ScMg₈ [I4/mmm, no. 139] by r2SCAN → field gradient Vzz (Sc) 0.10 ×10²¹ V/m², field gradient's asymmetry (Sc) 0.00, quadrupole coupling size (Sc) 0.518 MHz, highest NQR line (Sc) 0.111 MHz
tetragonal Na₂CoP₂O₇ by r2SCAN+U → field gradient Vzz (Co) 3.39 ×10²¹ V/m², field gradient's asymmetry (Co) 0.00, quadrupole coupling size (Co) 34.4 MHz, highest NQR line (Co) 7.37 MHz, field gradient Vzz (P) 6.35 ×10²¹ V/m², field gradient's asymmetry (P) 0.29
YNb₂B₆ [P6/mmm, no. 191] by r2SCAN → field gradient Vzz (B) -0.44 ×10²¹ V/m², field gradient's asymmetry (B) 0.03, quadrupole coupling size (B) 0.431 MHz, highest NQR line (B) 0.216 MHz
BaY2ZnS5 [I4/mcm] by r2SCAN → field gradient Vzz (Ba) -5.03 ×10²¹ V/m², field gradient's asymmetry (Ba) 0.00, quadrupole coupling size (Ba) 28.7 MHz, highest NQR line (Ba) 14.3 MHz, field gradient Vzz (Y) 1.48 ×10²¹ V/m², field gradient's asymmetry (Y) 0.89
MoCr₇ [R3̄m, no. 166] by r2SCAN → field gradient Vzz (Mo) -0.38 ×10²¹ V/m², field gradient's asymmetry (Mo) 0.00, quadrupole coupling size (Mo) 0.202 MHz, highest NQR line (Mo) 0.061 MHz
SrLaNi4 [F-43m] by r2SCAN → field gradient Vzz (Sr) 0.00 ×10²¹ V/m², field gradient Vzz (La) 0.00 ×10²¹ V/m², field gradient Vzz (Ni) -2.85 ×10²¹ V/m², field gradient's asymmetry (Ni) 0.00, quadrupole coupling size (Ni) 11.2 MHz, highest NQR line (Ni) 5.59 MHz
PdGa5 [P21/m] by r2SCAN → field gradient Vzz (Pd) 1.74 ×10²¹ V/m², field gradient's asymmetry (Pd) 0.67, quadrupole coupling size (Pd) 27.8 MHz, highest NQR line (Pd) 7.77 MHz
BaLaAgTeSe2 [Cmcm] by r2SCAN+rVV10 → field gradient Vzz (Ag) 2.44 ×10²¹ V/m², field gradient's asymmetry (Ag) 0.48, field gradient Vzz (Ba) -4.64 ×10²¹ V/m², field gradient's asymmetry (Ba) 0.22, quadrupole coupling size (Ba) 26.5 MHz, highest NQR line (Ba) 13.3 MHz
Ti5Mn4Ag [P4/mmm] by r2SCAN → field gradient Vzz (Ag) -6.27 ×10²¹ V/m², field gradient's asymmetry (Ag) 0.00
V₂FeSi [Ama2, no. 40] by r2SCAN → field gradient Vzz (Fe) 0.40 ×10²¹ V/m², field gradient's asymmetry (Fe) 0.26, field gradient Vzz (Si) 1.08 ×10²¹ V/m², field gradient's asymmetry (Si) 0.85
LiVP₂O₇ [P2₁, no. 4] by r2SCAN+U → field gradient Vzz (Li) 0.158 ×10²¹ V/m², field gradient's asymmetry (Li) 0.66, quadrupole coupling size (Li) 0.153 MHz, highest NQR line (Li) 0.082 MHz, field gradient Vzz (V) -7.88 ×10²¹ V/m², field gradient's asymmetry (V) 0.25
CuRuTeO6 [C2/c] by r2SCAN+U → field gradient Vzz (Cu) -20.8 ×10²¹ V/m², field gradient's asymmetry (Cu) 0.19, quadrupole coupling size (Cu) 110 MHz, highest NQR line (Cu) 55.5 MHz, field gradient Vzz (Ru) 9.16 ×10²¹ V/m², field gradient's asymmetry (Ru) 0.24